DFT results

MgNb2RuSe6 in P2/m / r²SCAN+rVV10 / cell volume V: 1588 Å³ / number of atoms in the cell: 80